Within r²SCAN+U, harmonic, at constant volume, BaNiO2 (space group Cmcm, no. 63) is found to have a harmonic isochoric heat capacity at 298 K from r2SCAN with a Hubbard U correction of 81.2 J/(mol K).
Bi2NiO6 (space group P42/mnm, no. 136) was studied in r²SCAN+U, harmonic, at constant volume, where its harmonic isochoric heat capacity at 298 K from r2SCAN with a Hubbard U correction equals 177.3 J/(mol K).